Simulation summary

Calculations on NaSr4B3N6 (Im-3m) with r2SCAN shifted to the HSE06 gap yield a direct absorption onset at α = 10 μm⁻¹ of 4.71 eV, an optical absorption coefficient for vertical transitions at a wavelength of 589 nm of 0.00 per μm and a limiting efficiency of a 0.5-micrometre-thick solar cell based on the direct absorption spectrum of 0.0 %.
With r²SCAN, we obtain for Au5Al4 (Immm) a DOS at the Fermi level (SOC included) of 0.21 per eV per atom.